crystal; symmetry; theory; result
BiIn2SnSe4; P2/m; r2SCAN+rVV10; "hull distance 98 meV per atom; E_coh per atom 3.21 eV per atom; electronic DOS g(E_F) 0.34 per eV per atom; band-structure Sommerfeld coefficient γ_band 6.48 mJ/(mol K²); crystal density 6.79 g/cc; E_form (SOC) -0.430 eV per atom"
Sc8C3N; R-3m; r²SCAN; "hull distance 0.0 meV per atom; E_coh per atom 5.79 eV per atom; electronic DOS g(E_F) 0.41 per eV per atom; band-structure Sommerfeld coefficient γ_band 11.6 mJ/(mol K²); crystal density 3.30 g/cc"